Computed values

* melilite-type Ba<sub>2</sub>CoSi<sub>2</sub>O<sub>7</sub>, substitutional Sr on the Ba site (Sr<sub>Ba</sub>), 25% Sr-doped: DFT-PBEsol total magnetization of the cell 6 Bohr magnetons, maximum site-projected spin moment 2.437 Bohr magnetons
* Al<sub>5</sub>P<sub>3</sub>AsSb (R3m), substitutional Te on the P site (Te<sub>P</sub>) (site 2 of 3), sublattice concentration 1/12: DFT-PBEsol (remark: doubtful) total magnetization of the cell 0.333 Bohr magnetons, maximum site-projected spin moment 0.009 Bohr magnetons
* WMoSSe<sub>3</sub> (Pmm2), substitutional Sb on the S site (Sb<sub>S</sub>), sublattice concentration 1/8: DFT-PBEsol (remark: doubtful) total magnetization of the cell 0.184 Bohr magnetons, maximum site-projected spin moment 0.045 Bohr magnetons
* caesium octahydrotriborate (CsB<sub>3</sub>H<sub>8</sub>) (Cmcm), substitutional C on the B site (C<sub>B</sub>) (5-fold site), sublattice concentration 1/18: r2SCAN+D3(BJ) total magnetization of the cell 1 Bohr magnetons, maximum site-projected spin moment 0.085 Bohr magnetons
* Ca4N2BrI (R-3m), Te substituting for Br, 1 in 4: DFT-HSE06 (remark: doubtful) total magnetization of the cell 0.000 Bohr magnetons, maximum site-projected spin moment 0.000 Bohr magnetons
* Zn<sub>8</sub>S<sub>3</sub>Se<sub>3</sub>Te<sub>2</sub> (P3m1), neutral vacant Zn site (Va<sub>Zn</sub>) (site 4 of 8), 48 atoms per supercell: DFT (LDA) (remark: doubtful) total magnetization of the cell 0.000 Bohr magnetons
* GeSb4STe6 (P-3m1), Ti substituting for Sb (next to 6 Te), 1 in 16: DFT-HSE06 total magnetization of the cell 1 Bohr magnetons, maximum site-projected spin moment 0.990 Bohr magnetons
* zinc aluminum selenide (ZnAl<sub>2</sub>Se<sub>4</sub>) (P-42m), neutral vacant Al site (Va<sub>Al</sub>), 56 atoms per supercell: r2SCAN+D4 total magnetization of the cell 1 Bohr magnetons, maximum site-projected spin moment 0.288 Bohr magnetons
* CuInSiTe4 (I-4), Mn substituting for Cu, 1 in 5: DFT (LDA) (remark: doubtful: the moment doesn't fit the electron count, so bands are partly filled on this k-mesh) total magnetization of the cell 4.739 Bohr magnetons, maximum site-projected spin moment 4.525 Bohr magnetons
* potassium ferrite (KFeO<sub>2</sub>) (I-42d), substitutional Mn on the Fe site (Mn<sub>Fe</sub>), sublattice concentration 1/8: DFT-PBEsol total magnetization of the cell 1 Bohr magnetons, maximum site-projected spin moment 3.266 Bohr magnetons
* La<sub>2</sub>NiGeO<sub>6</sub> (C2/m), substitutional Al on the Ge site (Al<sub>Ge</sub>), sublattice concentration 1/4: DFT-r2SCAN (remark: not the ground state) total magnetization of the cell 7 Bohr magnetons, maximum site-projected spin moment 1.603 Bohr magnetons
* NaPbIrH6 (F-43m), Mn substituting for Ir, 1 in 4: AM05 total magnetization of the cell 2 Bohr magnetons, maximum site-projected spin moment 1.931 Bohr magnetons
* Heusler MnCo2Si (Fm-3m), Ir substituting for Mn, 1 in 8: DFT-PBEsol total magnetization of the cell 38 Bohr magnetons, maximum site-projected spin moment 2.948 Bohr magnetons
* H4MnO2Cl2 (C2/m), neutral H vacancy, 36-atom cell: DFT (LDA) (remark: not the ground state) total magnetization of the cell 19 Bohr magnetons, maximum site-projected spin moment 4.800 Bohr magnetons
* K<sub>2</sub>CdCl<sub>4</sub> (C2/m), substitutional Se on the Cl site (Se<sub>Cl</sub>) (next to 2 Cd), sublattice concentration 1/16: DFT-PBEsol total magnetization of the cell 1 Bohr magnetons, maximum site-projected spin moment 0.583 Bohr magnetons
* lakargiite (calcium zirconium oxide), substitutional Gd on the Ca site (Gd<sub>Ca</sub>), sublattice concentration 1/8: DFT-PBEsol (remark: doubtful) total magnetization of the cell 6.271 Bohr magnetons, maximum site-projected spin moment 6.662 Bohr magnetons
* Ba<sub>3</sub>Ga<sub>3</sub>Si<sub>2</sub>NbO<sub>14</sub> (P321), substitutional Sb on the Si site (Sb<sub>Si</sub>), sublattice concentration 1/4: DFT-PBEsol total magnetization of the cell 1 Bohr magnetons, maximum site-projected spin moment 0.222 Bohr magnetons
* scheelite-type potassium perrhenate, neutral vacant Re site (Va<sub>Re</sub>), 24 atoms per supercell: rMS-RPBEl total magnetization of the cell 3 Bohr magnetons, maximum site-projected spin moment 0.671 Bohr magnetons
* CrVO4-type PVO<sub>4</sub> (Cmcm), substitutional Si on the P site (Si<sub>P</sub>), sublattice concentration 1/6: DFT-r2SCAN (remark: not the ground state) total magnetization of the cell 11 Bohr magnetons, maximum site-projected spin moment 1.617 Bohr magnetons
* L12 TiAl3 (Pm-3m), Fe substituting for Al, 1 in 24: PBEsol+SOC (remark: doubtful) total magnetization of the cell 1.046 Bohr magnetons
* Cs<sub>2</sub>AgNbS<sub>4</sub> (P-1), substitutional Pb on the Ag site (Pb<sub>Ag</sub>), sublattice concentration 1/4: r2SCAN+rVV10 total magnetization of the cell 1 Bohr magnetons, maximum site-projected spin moment 0.244 Bohr magnetons
* Cd<sub>3</sub>Zn<sub>4</sub>S<sub>3</sub>Te<sub>4</sub> (R3m), substitutional Bi on the S site (Bi<sub>S</sub>) (site 2 of 3), sublattice concentration 1/9: GAM (remark: doubtful: the moment doesn't fit the electron count, so bands are partly filled on this k-mesh) total magnetization of the cell 0.752 Bohr magnetons, maximum site-projected spin moment 0.152 Bohr magnetons
* GaTaO4 (Pnc2), neutral Ta vacancy, 24-atom cell: AM05 total magnetization of the cell 5 Bohr magnetons, maximum site-projected spin moment 0.947 Bohr magnetons
* VTeSe4 (C2/m), Sb substituting for Te, 1 in 6: HSE06+D3(BJ) total magnetization of the cell 7.009 Bohr magnetons, maximum site-projected spin moment 1.742 Bohr magnetons